DFT results

Q: What does DFT (PBE) give for NdV16Ga12 in No. 160?
A: The volume of the conventional unit cell (hexagonal axes) is 1299 Å³, the number of formula units Z is 3 and the volume per atom is 14.93 Å³.

Q: What does PBE+D3(BJ) give for HfZrNbSe6 in No. 156?
A: The conventional cell volume (9 atoms) is 206.7 Å³ and the volume per atom is 22.96 Å³.

Q: What does DFT (PBEsol) give for Na2TiF6 in No. 162?
A: The conventional cell volume (9 atoms) is 117.0 Å³.

Task: estimate the revPBE result for gamma-CsPbI3 in Pnma.
Answer: unit cell volume (20 atoms) 1073 Å³ and volume per atom 53.67 Å³